Calculated properties

formula, symmetry, case, measured, method, remark, result
PbO, R3m, -, -, optB86b-vdW, -, magnetic moment per atom 0.00 μB per atom
rhombohedral MoS2, -, "isolated sheet, 4 layers", -, PBE+D3(BJ), -, cleavage energy 0.56 J/m²
SrTiNi2P2, R3m, -, -, GGA-PBE, -, computed band gap 0.00 eV
MgInCl3, Cmcm, -, -, r2SCAN+rVV10, -, magnetic moment per atom 0.00 μB per atom
tetragonal spinel MnV2O4, I41/a, "double counting: following, kelvin: 1200", -, "PBEsol+DMFT at 1200 K, paramagnetic", -, computed paramagnetic-phase band gap from dynamical mean-field theory 0.4 eV; largest PM-state long-lived site magnetic moment along one axis calculated with DMFT 4.8 μB; largest single-axis instantaneous local moment from dynamical mean-field theory 4.83 μB
LiBaI3, Cmcm, temperature: 300, -, "self-consistent phonons (a learned potential corrected by PBEsol, on DFT's structure as the potential relaxed it when warm)", -, "lowest static phonon frequency in the superlattice at 300 K (SCPH, PBEsol-corrected potential) 18 cm-1; lowest static phonon frequency among modes that double the unit cell at 300 K from SCPH using a potential corrected to PBEsol 22 cm-1; static frequency of the lowest zone-center optical phonon at 300 K (SCPH, PBEsol-corrected potential) 39 cm-1; V_atom (300 K, SCPH, PBEsol-corrected machine-learned force field) 35.87 A^3/atom; SCPH phonon free energy at 300 K using a machine-learned potential corrected to PBEsol -74.4 meV atom⁻¹"
AgAlSn2P4, I-4, -, -, "r2SCAN+rVV10 with independent particles and HSE06's gap, at long wavelengths", -, static birefringence Δn (IPA) 0.019; n(0) (IPA) 3.28
B2Se3, R-3c, -, -, r2SCAN+rVV10, -, min. optical phonon freq. at Γ (imag. as negative) 31.69 cm-1
CoSi, P213, on the lattice of OsSi, -, HSEsol, "doubtful: the step to a band edge, which was taken from another method's bands, may not hold here", computed band gap 0.00 eV
Ba2MgF6, P-3m1, -, -, DD-r2SCANH with spin-orbit coupling, -, "DD-r²SCANH direct–fundamental gap difference Eg,dir − Eg 0.30 eV"
Hf6RuBe22, Fm-3m, -, -, r2SCAN meta-GGA, -, heat of formation -0.24 eV per atom
TiVC2, P4/mmm, -, -, PET-OMAD-S (machine-learned potential), -, heat of formation -0.74 eV per atom
chalcopyrite CuFeS2, -, -, ordered moment 3.85 μB (for Fe), r2SCAN meta-GGA, -, site magnetic moment (max.) 3.36 μB; Js 0.00 T; magnetic energy difference ΔE = E_other − EFM (lowest-energy other order) -391.6 meV per magnetic atom
YGaI, P-3m1, -, -, r2SCAN+rVV10, -, sliding barrier ΔE_slide 1.23 meV/Å²; sliding energy barrier (higher value if there are two interlayer gaps) 1.23 meV/Å²
CoS2, Pa-3, -, -, time-dependent r2SCAN, -, main peak position of the TDDFT energy-loss function 24.1 eV
ordered GaI0.5Cl3.5, C2, -, -, r2SCAN+rVV10, -, magnetic moment per atom 0.00 μB per atom
NbP, I41md, -, -, PET-OMAD-S (machine-learned potential), -, atomic volume 15.6 A^3/atom
ScGa3P4, P-43m, -, -, HSE06 hybrid DFT, -, atomic volume 21.9 A^3/atom
aragonite CaCO3, Pnma, -, "density 2.95 g/cm³ (aragonite, from specific gravity); CaCO3 (R-3c): cohesive energy 2849.3 kJ/mol (298.15 K, enthalpy of atomisation at 298 K)", r2SCAN meta-GGA, -, crystallographic density Dx 2.97 g/cm³; ΔE vs. competing phases -223 meV atom⁻¹; atomization energy per atom 6.08 eV per atom
Heusler YCu2In, Fm-3m, -, -, r2SCAN meta-GGA, doubtful: it includes the strain energy of another functional's geometry, heat of formation -0.37 eV per atom
NaVO2, P63/mmc, -, -, r2SCAN meta-GGA, -, crystallographic density Dx 4.26 g/cm³
TaMoN2, P-6m2, -, -, GGA-PBEsol, -, atomic volume 10.3 A^3/atom
AlB2-type TiB2, P6/mmm, -3% biaxial strain in the (0001) plane, -, WC, -, electronic DOS in a window of about ±0.2 eV centered on the Fermi energy 0.120 states/eV per atom; strain energy 34.88 meV atom⁻¹; direction-averaged in-plane stress σip (positive for tension) -23.27 GPa
rock salt NaH, -, at 3 GPa, -, GGA-PBEsol, -, GH 25.36 GPa; VRH-averaged elastic modulus E 61.33 GPa; stiffness matrix element C11 71.28 GPa; stiffness matrix element C12 17.09 GPa; stiffness matrix element C44 24.27 GPa